Simulation summary

Calculations on triclinic ZnInF5·7H2O [No. 2] with r²SCAN+rVV10 yield an electron DOS mass mde of 0.57 m_0, a Nc at room temperature of 1.1e+19 cm⁻³, a ΔE to next CB of 1.38 eV, a hole effective mass of 26 m_0, a valence band DOS mass of 12 m_0 and a Nv at room temperature of 1e+21 cm⁻³.

With r²SCAN+rVV10, we obtain for amorphous In57Ga24Sn19 oxide (remark: a learned potential made the glass) a density ρ of 6.52 g/cc.

Calculations on ScCoGe [Pnma] with r²SCAN yield a ρ × λ (worst axis) of 58.6 ×10⁻¹⁶ Ω m².

With HSE06, we obtain for monoclinic Ca2HfRuO6 [No. 9] a calculated electronic band gap of 1.50 eV.